With r2SCAN meta-GGA, we obtain for Sr2PbO4 (Pbam) a total spin moment of 0.00 μB per formula unit.
With DFT (PBEsol), we obtain for monoclinic Fe$_{4}$NiPd$_{2}$Pt$_{2}$ (C2/m, no. 12) a net moment per formula unit of 13.50 μB.
With r2SCAN+rVV10, we obtain for tetragonal CaO$_{3}$Ti (I4/mcm, no. 140) a net moment of 0.00 μB/formula unit.
With r2SCAN meta-GGA, we obtain for tetragonal Al$_{3}$GdSn (I4mm, no. 107) (remark: another spin order may be lower) a net magnetic moment of 7.41 μB per formula unit.
With r2SCAN meta-GGA, we obtain for rhombohedral SbSr (R$\bar{3}$m, no. 166) a magnetic moment of 0.00 μB/formula unit.
Calculations on tetragonal Ta$_{5}$Ti$_{2}$ (I4/mmm, no. 139) with r2SCAN meta-GGA yield a total magnetic moment of 0.00 μB/formula unit.
Calculations on tetragonal AgBaLiO$_{4}$Si (I$\bar{4}$, no. 82) with r2SCAN meta-GGA yield a net magnetic moment of 0.00 μB per formula unit.
With r2SCAN+rVV10, we obtain for tetragonal Ge$_{2}$Ra$_{3}$SeSi$_{2}$ (I4cm, no. 108) a magnetic moment per formula unit of 0.00 μB.